DFT results

Experimentally, CuBr (F-43m) has a formation enthalpy of -104.6 kJ/mol (sphalerite). According to rev-vdW-DF2, γ-copper(I) bromide has a formation energy of -0.2 eV/atom.

According to DFT-r2SCAN, monoclinic calcium europium rhenium oxide CaEu$_{2}$ReO$_{6}$ in P2$_{1}$/c has a mean Bader charge (Ca) of 1.55 e, a mean Bader charge (Eu) of 1.81 e, a mean Bader charge (Re) of 2.59 e and a mean Bader charge (O) of -1.29 e.

According to DFT-r2SCAN, monoclinic Zn$_{2}$Si$_{2}$As$_{3}$P in C2 has a mean on site force constant (Zn) of 111 N/m, a mean on site force constant (Si) of 220 N/m, a mean on site force constant (As) of 188 N/m and a mean on site force constant (P) of 199 N/m.

At the r2SCAN+U level, tetragonal protactinium molybdenum oxide PaMo$_{4}$O$_{12}$ in I4/mmm shows a calculated whole band gap of the insulating spin of 2.60 eV.